Simulation summary

tetragonal Eu2CaAsCl3 (P4/mmm) / r2SCAN+rVV10 / field gradient Vzz (Ca) -5.23 ×10²¹ V/m² / field gradient's asymmetry (Ca) 0.00 / quadrupole coupling size (Ca) 5.16 MHz / highest NQR line (Ca) 1.11 MHz / field gradient Vzz (Eu) -20.2 ×10²¹ V/m² / field gradient's asymmetry (Eu) 0.16
tetragonal AgLa4 (I4/m) / r2SCAN / field gradient Vzz (La) 7.48 ×10²¹ V/m² / quadrupole coupling size (La) 37.2 MHz / highest NQR line (La) 7.96 MHz
orthorhombic Y2KI7 (Cmmm) / r2SCAN+rVV10 / field gradient Vzz (K) -0.48 ×10²¹ V/m² / field gradient's asymmetry (K) 0.36 / quadrupole coupling size (K) 0.696 MHz / highest NQR line (K) 0.355 MHz / field gradient Vzz (Y) 1.42 ×10²¹ V/m² / field gradient's asymmetry (Y) 0.57
monoclinic Ce3SrS6 (P21/m) / r2SCAN+rVV10 / field gradient Vzz (Sr) 1.00 ×10²¹ V/m² / field gradient's asymmetry (Sr) 0.88 / quadrupole coupling size (Sr) 7.35 MHz / highest NQR line (Sr) 1.14 MHz
hexagonal RaGaBO3F2 (P63/m) / r2SCAN / field gradient Vzz (B) 2.54 ×10²¹ V/m² / field gradient's asymmetry (B) 0.00 / quadrupole coupling size (B) 2.50 MHz / highest NQR line (B) 1.25 MHz / field gradient Vzz (O) 7.47 ×10²¹ V/m² / field gradient's asymmetry (O) 0.00
rhombohedral CsNa3N4O12 (R32) / r2SCAN / field gradient Vzz (Cs) -10.3 ×10²¹ V/m² / field gradient's asymmetry (Cs) 0.00 / quadrupole coupling size (Cs) 0.851 MHz / highest NQR line (Cs) 0.182 MHz / field gradient Vzz (Na) 0.33 ×10²¹ V/m² / field gradient's asymmetry (Na) 0.83
monoclinic Ti2Sr2O5 (C2/m) / r2SCAN+U / field gradient Vzz (Sr) -3.76 ×10²¹ V/m² / field gradient's asymmetry (Sr) 0.45 / quadrupole coupling size (Sr) 27.7 MHz / highest NQR line (Sr) 4.55 MHz
tetragonal Hg2Rb3Cl5F2 (I4/mmm) / r2SCAN+rVV10 / field gradient Vzz (F) 8.78 ×10²¹ V/m² / field gradient's asymmetry (F) 0.00
monoclinic Mn2CuCaBa2F14 (C2/c) / r2SCAN+U / field gradient Vzz (Mn) -6.42 ×10²¹ V/m² / field gradient's asymmetry (Mn) 0.41 / quadrupole coupling size (Mn) 51.2 MHz / highest NQR line (Mn) 14.9 MHz
rhombohedral barium cyanate (R-3c) / r2SCAN / field gradient Vzz (N) -5.43 ×10²¹ V/m² / field gradient's asymmetry (N) 0.90 / quadrupole coupling size (N) 2.68 MHz / highest NQR line (N) 2.61 MHz
monoclinic Au2BaAs2 (P21/m) / r2SCAN / field gradient Vzz (Ba) -1.23 ×10²¹ V/m² / field gradient's asymmetry (Ba) 0.12 / quadrupole coupling size (Ba) 7.03 MHz / highest NQR line (Ba) 3.52 MHz
monoclinic K2H2Po (C2/c) / r2SCAN+rVV10 / field gradient Vzz (K) 0.32 ×10²¹ V/m² / field gradient's asymmetry (K) 0.10 / quadrupole coupling size (K) 0.462 MHz / highest NQR line (K) 0.231 MHz / field gradient Vzz (H) 3.07 ×10²¹ V/m² / field gradient's asymmetry (H) 0.00
monoclinic Ag2MnO6P (C2/m) / r2SCAN+U / field gradient Vzz (P) 0.93 ×10²¹ V/m² / field gradient's asymmetry (P) 0.19
rhombohedral YHoN2 (R-3m) / r2SCAN / field gradient Vzz (N) 0.00 ×10²¹ V/m²
Sn2(OH)2Cl6·5H2O (C2/c) / r2SCAN+rVV10 / field gradient Vzz (Sn) 6.62 ×10²¹ V/m² / field gradient's asymmetry (Sn) 0.26
monoclinic Ga4Zn2Zr3 (C2/m) / r2SCAN / field gradient Vzz (Zn) 3.56 ×10²¹ V/m² / field gradient's asymmetry (Zn) 0.12 / quadrupole coupling size (Zn) 10.5 MHz / highest NQR line (Zn) 3.14 MHz